Simulation summary

HoP<sub>2</sub>Ru<sub>2</sub> (I4/mmm) by r²SCAN => Ho 5d PDOS at E$_F$ (states/eV/Ho atom) 0.41, Ru 4d PDOS at E$_F$ (states/eV/Ru atom) 0.45, P 3p PDOS at E$_F$ (states/eV/P atom) 0.13
Ca$_3$Cu$_2$Sn$_2$P$_4$ (P-3m1, trigonal) by r²SCAN+rVV10 => E$_{exfol}$ 23.8 meV Å⁻², E$_{exfol}$/atom 30 meV/atom, E$_{exf}$ (lower-energy stacking) 30.8 meV Å⁻²
Rb2CoH5 (P4/mmm) by r²SCAN => computed minimum direct energy gap 0.98 eV
Bi2(O2)F6 (P21/c) by HSE => computed minimum direct energy gap 4.29 eV, computed E$_{gap}$ with SO coupling 4.22 eV